{"formula": "CaHfSiO5", "sg": "C2/c", "xc": "r2SCAN meta-GGA", "volume [Å³/atom]": 12.7}
{"formula": "Pt5CdP", "sg": "P4/mmm", "xc": "r2SCAN meta-GGA", "volume [Å³/atom]": 15.7}
{"formula": "ordered Hg0.5Zn0.5S", "sg": "Pmc21", "xc": "r2SCAN meta-GGA", "volume [Å³/atom]": 22.6}
{"formula": "Al3P2As", "sg": "I-4m2", "xc": "r2SCAN+D4", "volume [Å³/atom]": 21.0}
{"formula": "ScPd5Sb", "sg": "P4/mmm", "xc": "DFT (PBEsol)", "volume [Å³/atom]": 16.7}
{"formula": "SrYAgTe2S", "sg": "Cmcm", "xc": "r2SCAN+rVV10", "volume [Å³/atom]": 27.5}
{"formula": "CaLa2ThN4", "sg": "I4/mmm", "xc": "r2SCAN meta-GGA", "volume [Å³/atom]": 17.8}
{"formula": "Fe3C-type Pd3Si", "xc": "revPBE+D3", "volume [Å³/atom]": 14.0}
{"formula": "MgCu2In2S5", "sg": "Cm", "xc": "HSE06 hybrid DFT", "volume [Å³/atom]": 21.8}
{"formula": "Na2Hf2O5", "sg": "C2/m", "xc": "DFT (PBEsol)", "volume [Å³/atom]": 16.5}
{"formula": "TaNb2Si4Ge2", "sg": "P1", "xc": "r2SCAN+SOC", "volume [Å³/atom]": 15.0}
{"formula": "AlGaP2Te4Se4", "sg": "P1", "xc": "r2SCAN meta-GGA", "volume [Å³/atom]": 30.6}
{"formula": "Mg2MnPt9", "sg": "P4/mmm", "xc": "r2SCAN meta-GGA", "volume [Å³/atom]": 15.1}
{"formula": "C16H22Br6F2As2Sn", "sg": "P-1", "xc": "SevenNet-l3i5+D3(BJ) (machine-learned potential)", "volume [Å³/atom]": 13.2}
{"formula": "Nb2PtCo3", "sg": "R-3m", "xc": "r2SCAN meta-GGA", "volume [Å³/atom]": 13.4}
{"formula": "Cd2HgZnSe4", "sg": "P3m1", "xc": "Stillinger-Weber (force field)", "volume [Å³/atom]": 26.4}